Ba2Te2SeS3 (Fmm2, #42) by DFT (r2SCAN) → unit cell volume 941.4 Å³, number of formula units Z 4
ZrTaCN (R3m) by PET-OMAD-S (machine-learned potential) → unit cell volume (hexagonal axes) 137.0 Å³, number of atoms in the cell 12
SnGe3Se4 (Cm, #8) by DFT (PBEsol) → unit cell volume 367.8 Å³, number of formula units Z 2
MgNiO3 (R3c) by r2SCAN+U → unit cell volume (hexagonal axes, Z = 6) 273.3 Å³, volume per atom 9.110 Å³
MgZnO2 (Pmn21) by rigid-ion Morse (force field) → unit cell volume (8 atoms) 98.97 Å³, volume per atom 12.37 Å³
zinc-blende CdS (F-43m) by PET-OMat-S (machine-learned potential) → unit cell volume (8 atoms) 209.2 Å³, volume per atom 26.15 Å³
ScSbSeTe2 (C2/m, #12) by r2SCAN+D3(BJ) → unit cell volume (20 atoms) 600.9 Å³
Cs2Ca2AsBi (P4mm, #99) by mBEEF → unit cell volume (6 atoms) 254.0 Å³, volume per atom 42.34 Å³
aluminium arsenide by PET-MAD-S 1.6 (machine-learned potential) → unit cell volume (Z = 4) 183.4 Å³
InGa2SbAs2 (P3m1) by DFT (PBE) → unit cell volume (Z = 1) 167.2 Å³, volume per atom 27.86 Å³
Cd3Y3Au2Ag (P-62m, #189) by DFT (r2SCAN) → unit cell volume 203.7 Å³, number of atoms in the cell 9, volume per atom 22.63 Å³
HfAgSn2 (I4/mmm, #139) by DFT (r2SCAN) → unit cell volume (Z = 2) 170.4 Å³
K2Li2TeSe (Pmc21, #26) by DFT (r2SCAN) → unit cell volume 319.1 Å³, number of formula units Z 2
Li3Tl (Fm-3m) by SCAN → unit cell volume (16 atoms) 284.7 Å³
Sc3IrIn2Al3 (P-62m, #189) by PET-OMAD-S (machine-learned potential) → unit cell volume 171.8 Å³, number of atoms in the cell 9
Hf6PdSn (P3, #143) by hybrid DFT (HSE06) → unit cell volume 503.0 Å³, number of atoms in the cell 24, volume per atom 20.96 Å³